First-principles data

Formula  Space group  Functional  Magnetic moment [μB/formula unit]
arsenic pentasulfide  Fdd2  r²SCAN+rVV10  0.00